Computed values

At the HSE06 level, Be on B's site next to interstitial H in cubic BAs (space group F-43m) shows a net spin magnetic moment ms at defect charge 0 of 0 Bohr magnetons and a net spin magnetic moment ms at defect charge -2 of 0 Bohr magnetons.

At the r2SCAN+U level, Rb2SrPuBr8 (space group P-1, no. 2) shows a per-atom electron population of the occupied Rb(4p) states of 6.0, a Rb 4p-band center vs. VBM (occupied states) of -9.07 eV, a per-atom electron population of the occupied Pu(6d) states of 2.3, a per-atom electron population of the occupied Pu(5f) states of 4.9, a Pu 5f-band center vs. VBM (occupied states) of -1.94 eV and a per-atom electron population of the occupied Br(4p) states of 5.5.

According to r2SCAN, YRhC2 (space group Amm2) (-2% uniaxial strain along [010]) has an average volume per atom of 13.3 Å³ per atom.

According to r2SCAN, L10 platinum manganese has a R at λ = 450 nm of 65 %, a R at λ = 550 nm of 66 %, a R at λ = 633 nm of 67 % and a R at λ = 650 nm of 67 %.